Calculations on PuCuKCl₆ (#2) with r²SCAN+U+rVV10 yield a magnetisation μ_0M of 0.18 T and a spin polarization ratio at the Fermi level of 100 %.

Calculations on C₁₄H₂₀MnN₂O₁₀ (#2) with r²SCAN+rVV10 yield a magnetisation μ_0M of 0.14 T.

Calculations on VMgLa₂O₆ (#148) with r²SCAN+U yield a magnetisation μ_0M of 0.098 T.

Calculations on EuRb₂Cl₄ (#139) with r²SCAN+rVV10 yield a magnetisation μ_0M of 0.33 T.

Calculations on PuMnAc₂S₆ (#148) with r2SCAN yield a magnetisation μ_0M of 0.42 T.

With r2SCAN, we obtain for Fe₄ZrSc (#216) a magnetisation μ_0M of 0.92 T and a spin polarization ratio at the Fermi level of -19 %.

With r2SCAN, we obtain for YEuF₅ (#15) a magnetisation μ_0M of 0.86 T.

With r2SCAN, we obtain for V₂TiEuO₈ (#5) a magnetisation μ_0M of 0.48 T and a spin polarization ratio at the Fermi level of 87 %.

With r2SCAN, we obtain for Pd₄RhBa₂Sb₃ (#115) a magnetisation μ_0M of 0.055 T and a spin polarization ratio at the Fermi level of -21 %.

Calculations on AlIr₂Fe₄Si (#115) with r2SCAN yield a magnetisation μ_0M of 1.24 T and a spin polarization ratio at the Fermi level of -28 %.

Calculations on Au₂MnCr (#119) with r2SCAN yield a magnetisation μ_0M of 0.021 T and a spin polarization ratio at the Fermi level of 6 %.

Calculations on Mg₂₃Ce₆P (#225) with r2SCAN yield a magnetisation μ_0M of 0.12 T and a spin polarization ratio at the Fermi level of 3 %.

With r2SCAN, we obtain for InRuNiZr (#216) a magnetisation μ_0M of 0.14 T and a spin polarization ratio at the Fermi level of 4 %.

Calculations on RbKAgF4 (Cmcm) with r2SCAN yield a magnetisation μ_0M of 0.089 T and a spin polarization ratio at the Fermi level of -58 %.

Calculations on TaNbS4 (P-6m2) with r²SCAN+rVV10 yield a magnetisation μ_0M of 0.15 T and a spin polarization ratio at the Fermi level of -52 %.

Calculations on RbNa(O2)2 (P-1) with r2SCAN yield a magnetisation μ_0M of 0.23 T.

With r2SCAN, we obtain for Co₂ScSb (#225) a magnetisation μ_0M of 0.39 T and a spin polarization ratio at the Fermi level of 100 %.

With r²SCAN+rVV10, we obtain for Rb2YPuSe4 (P2/m) a magnetisation μ_0M of 0.24 T.

With r2SCAN, we obtain for PdNi₁₄Co (#38) a magnetisation μ_0M of 0.84 T and a spin polarization ratio at the Fermi level of -76 %.

Calculations on Fe₄TaMg (#216) with r2SCAN yield a magnetisation μ_0M of 1.04 T and a spin polarization ratio at the Fermi level of 49 %.

With r2SCAN, we obtain for A15 AuTa₃ (#223) a magnetisation μ_0M of 0.071 T and a spin polarization ratio at the Fermi level of 2 %.

With r2SCAN, we obtain for MnPt6Zn (P4/mmm) a magnetisation μ_0M of 0.43 T and a spin polarization ratio at the Fermi level of 13 %.

Calculations on TlGeVCl₆ (#149) with r²SCAN+U+rVV10 yield a magnetisation μ_0M of 0.092 T.

Calculations on Sr2RuTaO6 (Fm-3m) with r2SCAN yield a magnetisation μ_0M of 0.092 T and a spin polarization ratio at the Fermi level of -100 %.

Calculations on Cr₂Mo₃V₇ (#139) with r2SCAN yield a magnetisation μ_0M of 0.005 T and a spin polarization ratio at the Fermi level of 5 %.

Calculations on KTl2NpBr6 (P21/c) with r²SCAN+U yield a magnetisation μ_0M of 0.12 T.

With r²SCAN+rVV10, we obtain for Sr₅Sb₃ (#193) a magnetisation μ_0M of 0.039 T and a spin polarization ratio at the Fermi level of 13 %.

Calculations on EuKBr₃ (#63) with r²SCAN+rVV10 yield a magnetisation μ_0M of 0.48 T.

With r2SCAN, we obtain for Ni₄V₃As₄ (#6) a magnetisation μ_0M of 0.12 T and a spin polarization ratio at the Fermi level of 6 %.

Calculations on Pu₅Cr₂S₁₂ (#12) with r2SCAN yield a magnetisation μ_0M of 0.76 T.

With r2SCAN, we obtain for Ni₇Fe₂ (#189) a magnetisation μ_0M of 1.26 T and a spin polarization ratio at the Fermi level of -63 %.

Calculations on GdPb₂SbO₆ (#12) with r2SCAN yield a magnetisation μ_0M of 0.56 T.